First-principles data

| compound | symmetry | system | method | phonon frequency below which 50% of the heat is carried for a grain size of 100 nm [cm⁻¹] | phonon frequency below which 90% of the heat is carried for a grain size of 100 nm [cm⁻¹] |
|---|---|---|---|---|---|
| GeSi | C2/m | at 600 K | r2SCAN | 86 | 158 |